Calculated properties

compound  symmetry  method  volume of the unit cell [Å³]  number of formula units Z  volume per atom [Å³]
TaNb3As4O4  Cm  PBE0  477.8  2  19.91